Simulation summary

Within HSE, rock-salt AgF (space group Fm-3m) is found to have a volume of the conventional unit cell of 124.8 Å³ and a number of atoms in the cell of 8.

Within GGA-PBEsol, Ag2Pt3Zn (space group P4/mmm) is found to have a volume of the conventional unit cell of 90.78 Å³, a number of formula units Z of 1 and a volume per atom of 15.13 Å³.